When the (001) surface of AgCoPtO4 (space group Imma) (ending in half a plane of Ag over 2 O) is calculated with r²SCAN+U, the mean surface excess energy per unit area is 1.46 J/m² and the tensile surface stress averaged over both faces and all in-plane directions is 0.8 N/m.

We ran r2SCAN on Ga3Pd5 (010) (space group Pbam, orthorhombic) (Pd termination above Ga and, on the other side, PdGa termination above Pd) and found that its mean surface excess energy per unit area is 1.44 J/m² and its tensile surface stress averaged over both faces and all in-plane directions is 2.1 N/m.

When Al5GaCo6 (001) (space group Cmmm, orthorhombic) (3 Co termination above 3 Al and, on the other side, GaAl2 termination above 3 Co) is calculated with r2SCAN, the mean surface excess energy per unit area is 2.74 J/m² and the tensile surface stress averaged over both faces and all in-plane directions is 3.6 N/m.

When the (001) surface of PbTi2O6 (space group C2/m) (ending in O over Pb and, on the other side, ending in O over Ti) is calculated with r2SCAN, the mean surface excess energy per unit area is 1.03 J/m², the unoccupied surface-state position below the conduction band edge is 0.56 eV and the tensile surface stress averaged over both faces and all in-plane directions is 1.5 N/m.

When the (111) surface of Pt7Cu (space group Fm-3m) (ending in Pt3Cu over 4 Pt and, on the other side, ending in 4 Pt over Pt3Cu) is calculated with r2SCAN, the mean surface excess energy per unit area is 1.72 J/m² and the tensile surface stress averaged over both faces and all in-plane directions is 4.6 N/m.

When the (101) surface of SrPdSi3 (space group I4mm) (ending in Si over Pd and, on the other side, ending in Sr over Si) is calculated with r2SCAN, the mean surface excess energy per unit area is 1.10 J/m² and the tensile surface stress averaged over both faces and all in-plane directions is 1.4 N/m.

We ran r2SCAN on the (10-11) surface of HfNb2C3 (space group P-3m1) (ending in half a plane of C over Hf and, on the other side, ending in half a plane of C over Nb, C and Nb) and found that its mean surface excess energy per unit area is 2.40 J/m² and its tensile surface stress averaged over both faces and all in-plane directions is 1.4 N/m.

We ran r²SCAN+rVV10 on Hg3Te2Se (011) (space group Imm2, orthorhombic) (half a layer of Hg termination above Te) and found that its mean surface excess energy per unit area is 0.43 J/m² and its tensile surface stress averaged over both faces and all in-plane directions is 0.3 N/m.